## Sr3LaMnCrO8 (space group Amm2), at 600 K
r²SCAN+U results
force from third-order IFCs as % of that from second-order IFCs at classical thermal displacements: 19
percentage contribution of four-phonon processes to the scattering of heat-carrying phonons: 14
100 × κ_C/(κ_P + κ_C): 18

## KV2SbO8 (space group C2/m)
r2SCAN meta-GGA results
electron band mass: 2.70 m0

## tetragonal zircon BiVO4 (space group I41/amd), +1.6% biaxial strain in the (001) plane
DFT (PBEsol) results
strain energy per atom: 3.977 meV atom⁻¹
average in-plane stress (tensile positive): 2.675 GPa

## CdI2-type titanium(II) chloride
r²SCAN+U+rVV10 results
rms atomic displacement of titanium per Cartesian direction at 0 K: 0.051 Å
rms atomic displacement of chlorine per Cartesian direction at 0 K: 0.056 Å

## Y3Mn2Ga9 (space group Immm)
r2SCAN meta-GGA results
elastic shear modulus: 60.2 GPa
elastic modulus: 146 GPa
ν: 0.21
volumetric mass density: 6.60 g/cc
bulk modulus of elasticity: 83.9 GPa
universal anisotropy index A^U: 0.37

## Ba2TiPoO6 (space group Fm-3m)
r2SCAN meta-GGA results
enthalpy of formation: -2.66 eV per atom

## tetragonal AlCa6Ga(100) (space group #139), t_film = 13.1 Å
vdW-DF3-opt1 results
remark: doubtful
DOS near E_F (about ±0.2 eV): 0.932 states/eV per atom

## tetragonal CuHf4Zr (space group #123)
r2SCAN meta-GGA results
abs(C_Q) for Cu: 19.6 MHz
position of the highest-frequency peak in the copper NQR spectrum: 9.81 MHz

## monoclinic BYF (space group #12), holes
r²SCAN + SOC results
remark: The holes are so heavy that they may hop rather than move in bands, which the calculation assumes
highest power factor normalised by the relaxation time at 300 K: 4.7 ×10¹⁰ W/(m K² s)
highest power factor normalised by the relaxation time at 600 K: 4.1 ×10¹⁰ W/(m K² s)
highest power factor normalised by the relaxation time at 900 K: 4.6 ×10¹⁰ W/(m K² s)

## BaGa4O7 (space group Pmn21), interstitial H, in the growth that favours it most
r²SCAN with HSE06 band edges results
defect formation enthalpy with the Fermi energy at midgap: -0.17 eV

## tetragonal B2CaRhRu (space group #119)
r2SCAN meta-GGA results
ε_2^inter(3 eV): 8.3
ε_2^inter(5 eV): 7.5

## monoclinic nickel(II) bromate (space group #14)
r²SCAN+U results
calculated smallest direct band-gap energy E_g,dir: 3.92 eV

## 2H-CuO2Y, conduction-band electrons
PBEsol on HSE06 bands results
300 K effective mass for conductivity in the a direction: 0.73 m0
conductivity effective mass along the c axis at 300 K: 0.94 m0

## triclinic C3H10CuO8 (space group #2)
r²SCAN+rVV10 results
elastic constant C24: 9.4 GPa
elastic constant C25: -1.8 GPa
elastic constant C26: -5.6 GPa
elastic constant C34: 2.0 GPa
elastic constant C35: 4.0 GPa
elastic constant C36: -4.4 GPa

## SrHgNpBr6 (space group P312)
r²SCAN+rVV10 results
Np–Br nearest-neighbor distance: 2.78 Å
Sr–Br nearest-neighbor distance: 3.05 Å
Hg–Br nearest-neighbor distance: 3.43 Å

## orthorhombic La3Ni2Pd2Si4 (space group #71)
r2SCAN meta-GGA results
CIE 1976 lightness: 71
color coordinate a*: 2
CIE 1976 b* coordinate: 2
CIE 1976 a,b chroma: 3

## monoclinic S5Sc4Se (space group #12), Mg substitutional on Sc, lattice site 4i, frac. coords [0.49, 0, 0.73]
r²SCAN with HSE06 band edges results
remark: further charges may be stable
zero-phonon line for electron capture in charge state 0: 0.69 eV
relaxation energy E_rel (electron capture, initial charge 0): 0.53 eV
average phonon energy ⟨ħω⟩ for electron trapping at a defect of charge 0: 30 meV
lower bound on the Huang–Rhys factor S for electron capture in charge state 0: 17.5
classical ΔE_b for nonradiative electron capture at charge 0: 0.01 eV

## triclinic O40OsSn4Ti15 (space group #2)
r²SCANh results
calculated band gap including spin-orbit coupling: 1.38 eV
volumetric mass density: 5.24 g/cc
energy relative to competing phases: 33 meV atom⁻¹

## orthorhombic AgBr3ClRb2 (space group #38)
r2SCAN meta-GGA results
enthalpy of formation: -1.43 eV per atom

## rhombohedral BBa2Pd6Sn (space group #166)
r2SCAN meta-GGA results
ħω_p: 2.81 eV
root mean square (RMS) electron velocity on the Fermi surface: 3.39 ×10⁵ m/s
ρ_0 × λ: 24.6 ×10⁻¹⁶ Ω m²
lowest plasma frequency ω_p: 2.73 eV
ħω_p (max): 2.85 eV
ρλ along the most favorable axis: 23.8 ×10⁻¹⁶ Ω m²

## triclinic C4H4TlI3N2 (space group #2), ε_[010] = -1.5%, uniaxial
GW (G₀W₀@r²SCAN) results
calculated smallest direct gap: 3.959 eV

## rhombohedral CaIn4MgS8 (space group #160)
HSE06 + SOC results
undoped Seebeck coefficient at 900 K in the density-of-states scattering model: -792 μV K⁻¹

## hexagonal CuSe7SiTb3 (space group #173), Si on the Cu site
r²SCAN with HSE06 band edges results
remark: further charges may be stable
zero-phonon line for electron capture in charge state +2: 1.36 eV
relaxation energy E_rel (electron capture, initial charge +2): 0.27 eV
average phonon energy ⟨ħω⟩ for electron trapping at a defect of charge +2: 26 meV
lower bound on the Huang–Rhys factor S for electron capture in charge state +2: 10.5
classical ΔE_b for nonradiative electron capture at charge +2: 1.09 eV
E_em (radiative e⁻ capture, initial charge +2): 1.09 eV

## tetragonal BiIn2Sb (space group #122)
r²SCAN+rVV10 results
K_0: 42 GPa